SevenNet-0 (machine-learned potential) predicts that WC-type ruthenium monoboride has a volume of the conventional unit cell of 20.77 Å³, a number of atoms in the cell of 2 and a volume per atom of 10.39 Å³.
DFT (PBEsol) predicts that PtAl2 (P4/mmm) has a cell volume V of 52.17 Å³, a number of atoms in the cell of 3 and a volume per atom of 17.39 Å³.